Simulation summary

formula; symmetry; system; theory; remark; result
Li3BiO4; P2/c; -; RS-DDH; -; computed smallest direct gap 4.032 eV
BaZnGa; P4/nmm; -; DFT-HSE06; -; computed band gap 0.00 eV
YNi2Zn4; P42/mnm; -; DFT-r2SCAN; -; "field gradient Vzz (Y) -3.97 ×10²¹ V/m²; field gradient's asymmetry (Y) 0.13; field gradient Vzz (Ni) 4.65 ×10²¹ V/m²; field gradient's asymmetry (Ni) 0.17; quadrupole coupling size (Ni) 18.2 MHz; highest NQR line (Ni) 9.14 MHz"
YPt6Zn; P4/mmm; -; DFT-r2SCAN; -; "states at Fermi level with spin-orbit coupling 0.79 per eV per atom; cohesive energy with spin-orbit coupling 5.23 eV/atom"
zincblende BeTe; -; carriers: holes; a model fitted to full electron-phonon transport (PBEsol, on bands fitted to HSE06's, with spin-orbit coupling); -; best power factor with holes, as a mean over directions, by a model fitted to full matrix elements 26 μW/(cm K²)
SiSeS; P2_1/c; Cl_S; the study of a defect (r2SCAN+rVV10, against HSE06's band edges); -; defect's formation energy in mid-gap, under the growth that favours it 1.50 eV
Sr4AlTaO8; Cmmm; -; DFT-r2SCAN; -; "shear modulus 80.4 GPa; Young's modulus 202 GPa; Poisson ratio 0.26; density 6.02 g/cm³; hydrostatic bulk modulus 138 GPa; universal anisotropy index 0.05"
C12H12CuN2O6S; C2/c; -; r2SCAN+rVV10; -; "elastic constant (C44) 3.0 GPa; elastic constant (C55) 3.5 GPa; elastic constant (C66) 3.2 GPa; elastic constant (C15) -0.2 GPa; elastic constant (C25) -2.8 GPa; elastic constant (C35) -5.0 GPa"
Co2P5O16; P2/c; -; r2SCAN+U; -; "mean Bader charge (Co) 1.75 e; mean Bader charge (P) 3.89 e; mean Bader charge (O) -1.43 e"
Cu7As; Fm-3m; -; DFT-r2SCAN; -; "colour CIELAB (L*) 88; colour CIELAB (a*) 1; colour CIELAB (b*) 5; colour CIELAB (C*) 5"
BaSr6Ca2; C2/m; -; DFT-r2SCAN; -; formation energy 0.02 eV per atom
KY2F7; Cmmm; -; SevenNet-0+D3(BJ) (machine-learned potential); -; lowest optical phonon at the zone centre (negative if imaginary) 37.12 cm⁻¹
GdTi2O5 (101); Pbam; Ti-terminated, with GdO2, pattern: 1 of 2 that end so beneath, from the bulk band edges; r2SCAN+U; -; surface ionization energy 3.18 eV
La2Ir2Si2B; C2/m; -; DFT-r2SCAN; -; "mean Bader basin volume (La) 21.8 Å³; mean Bader basin volume (Ir) 24.1 Å³; mean Bader basin volume (Si) 17.5 Å³; mean Bader basin volume (B) 10.2 Å³"
HfZr3As4; P3m1; -; DFT-r2SCAN; -; "electrons per atom (filled shells, Hf 5d) 3.1; electrons per atom (filled shells, Zr 4d) 3.1; band centre from the Fermi level (filled shells, Zr 4d) -3.08 eV; electrons per atom (filled shells, As 4s) 1.5; band centre from the Fermi level (filled shells, As 4s) -11.84 eV; electrons per atom (filled shells, As 4p) 3.8"
Ca2AgMn2V3O12; I4_1/acd; -; r2SCAN+U; -; bulk modulus 104 GPa
YScRh; P2_1/m; -; DFT-r2SCAN; -; "permittivity at 633 nm (ε1) -1.8; permittivity at 633 nm (ε2) 14"
Sc2PdIn; P4/mmm; -; DFT-r2SCAN; metallic, and in good metals electrons carry most of the heat; "bulk over shear modulus 2.49; longitudinal sound speed 4.66 km/s; transverse sound speed 2.38 km/s; mean sound speed 2.67 km/s; Debye temperature 292 K; minimum lattice thermal conductivity 0.71 W/(m K)"
Mg2ZnSb2; Ibam; -; DFT-r2SCAN; -; states at Fermi level with spin-orbit coupling 0.11 per eV per atom
Ir2PdZn8; Immm; -; DFT-r2SCAN; -; computed band gap with spin-orbit coupling 0.00 eV
VCr5Ge2; P-4m2; -; DFT-r2SCAN; -; "electrons per atom (filled shells, Ge 4p) 3.1; band centre from the Fermi level (filled shells, Ge 4p) -4.44 eV"
CdC2H3PO3·H2O; Pmn2_1; electrons in the conduction band; r2SCAN+SOC; -; "Seebeck coefficient at 600 K (doping 1e+18 per cm³) -733 μV/K; Seebeck coefficient at 600 K (doping 1e+19 per cm³) -535 μV/K; Seebeck coefficient at 600 K (doping 1e+20 per cm³) -337 μV/K; Seebeck coefficient at 600 K (doping 1e+21 per cm³) -145 μV/K"
UPdAs2; P4/nmm; -; DFT-r2SCAN; -; states at Fermi level with spin-orbit coupling 0.52 per eV per atom
K3NaCe2S6; C2/m; -; r2SCAN+rVV10 shifted to the HSE06 gap; -; "refractive index at long wavelengths 2.25; electronic permittivity 5.07; refractive index at 589 nm 2.51; birefringence at long wavelengths 0.180; birefringence at 589 nm 0.322; onset of direct absorption at 1 per μm 2.61 eV"
perovskite LiNiH3; -; -; DFT-r2SCAN; -; states at the Fermi level 0.14 per eV per atom
TlTaO3; P41212; -; DFT-HSE06; -; computed band gap 1.58 eV
SrLaZn2Sb2; P-3m1; -; DFT-PBEsol; -; bulk modulus 53 GPa
ScAu3; Pmmn; -; DFT-r2SCAN; -; "absorption of a small sphere in water (400 to 700 nm) 20 μm²/μm³; absorption of a small sphere in water (700 to 1350 nm) 6.0 μm²/μm³"
LaYInCd; F-43m; -; MACE-MPA-0 (machine-learned potential); without LO-TO splitting; highest zone-center phonon frequency 119 cm⁻¹
Na4Cu3FeO8; R-3m; -; r2SCAN+U; -; distance to the next valence band of its spin 0.00 eV
RbRhF5; Imma; -; DFT-r2SCAN; -; "energy above hull 22 meV/atom; cohesive energy 3.69 eV/atom; density 3.90 g/cm³"
CsRaTaS4; P2_1/m; -; r2SCAN+rVV10; -; "field gradient Vzz (Ta) -9.96 ×10²¹ V/m²; field gradient's asymmetry (Ta) 0.47; quadrupole coupling size (Ta) 763 MHz; highest NQR line (Ta) 160 MHz"